DFT results

Fe2Cu3CaSb2O12 (space group Pn-3) was studied in r2SCAN+U, where its Ca RMS displacement per axis at 0 K equals 0.052 Å, its Cu RMS displacement per axis at 0 K equals 0.039 Å, its Fe RMS displacement per axis at 0 K equals 0.038 Å, its Sb RMS displacement per axis at 0 K equals 0.028 Å and its O RMS displacement per axis at 0 K equals 0.054 Å.

Within r2SCAN+U, hexagonal InFeO3 (space group P6_3/mmc) is found to have a Fe RMS displacement per axis at 0 K of 0.038 Å, an In RMS displacement per axis at 0 K of 0.033 Å and an O RMS displacement per axis at 0 K of 0.053 Å.

Au6Cs4S5 (space group P31m) was studied in r2SCAN+rVV10, where its Cs RMS displacement per axis at 0 K equals 0.052 Å, its Au RMS displacement per axis at 0 K equals 0.043 Å and its S RMS displacement per axis at 0 K equals 0.060 Å.

BaSr2TiO5 (space group Immm) was studied in r²SCAN, where its Ba RMS displacement per axis at 0 K equals 0.040 Å, its Sr RMS displacement per axis at 0 K equals 0.037 Å, its Ti RMS displacement per axis at 0 K equals 0.039 Å and its O RMS displacement per axis at 0 K equals 0.060 Å.

Within r2SCAN+rVV10, Rb3BS3 (space group P2_1/c) is found to have a Rb RMS displacement per axis at 0 K of 0.057 Å, a B RMS displacement per axis at 0 K of 0.064 Å and a S RMS displacement per axis at 0 K of 0.064 Å.

Within r2SCAN+rVV10, MnGaAlSe4 (space group I-4) is found to have a Mn RMS displacement per axis at 0 K of 0.051 Å, a Ga RMS displacement per axis at 0 K of 0.045 Å, an Al RMS displacement per axis at 0 K of 0.052 Å and a Se RMS displacement per axis at 0 K of 0.045 Å.

Within r²SCAN, CsNa3P4O12·4H2O (space group Imm2) is found to have a Cs RMS displacement per axis at 0 K of 0.056 Å, a Na RMS displacement per axis at 0 K of 0.067 Å, a H RMS displacement per axis at 0 K of 0.148 Å, a P RMS displacement per axis at 0 K of 0.046 Å and an O RMS displacement per axis at 0 K of 0.070 Å.

WC-type zirconium monotelluride was studied in r²SCAN, where its Zr RMS displacement per axis at 0 K equals 0.036 Å and its Te RMS displacement per axis at 0 K equals 0.033 Å.

Within r²SCAN, LaMgB3O7 (space group Cmme) is found to have a La RMS displacement per axis at 0 K of 0.033 Å, a Mg RMS displacement per axis at 0 K of 0.047 Å, a B RMS displacement per axis at 0 K of 0.049 Å and an O RMS displacement per axis at 0 K of 0.049 Å.

NiGaV3Se8 (space group R3m) was studied in r²SCAN, where its Ni RMS displacement per axis at 0 K equals 0.046 Å, its Ga RMS displacement per axis at 0 K equals 0.042 Å, its V RMS displacement per axis at 0 K equals 0.045 Å and its Se RMS displacement per axis at 0 K equals 0.042 Å.

Within r²SCAN, Ni3Sn4 (space group C2/m) is found to have a Ni RMS displacement per axis at 0 K of 0.044 Å and a Sn RMS displacement per axis at 0 K of 0.036 Å.

Within r²SCAN, Sr6YRhB6O18 (space group R-3) is found to have a Sr RMS displacement per axis at 0 K of 0.040 Å, an Y RMS displacement per axis at 0 K of 0.037 Å, a Rh RMS displacement per axis at 0 K of 0.031 Å, a B RMS displacement per axis at 0 K of 0.052 Å and an O RMS displacement per axis at 0 K of 0.058 Å.

epsilon-FeO(OH) (space group Pmn21) was studied in r2SCAN+U, where its Fe RMS displacement per axis at 0 K equals 0.039 Å, its O RMS displacement per axis at 0 K equals 0.054 Å and its H RMS displacement per axis at 0 K equals 0.118 Å.

Within r²SCAN, tolovkite (IrSbS) (space group P213) is found to have an Ir RMS displacement per axis at 0 K of 0.026 Å, a Sb RMS displacement per axis at 0 K of 0.030 Å and a S RMS displacement per axis at 0 K of 0.043 Å.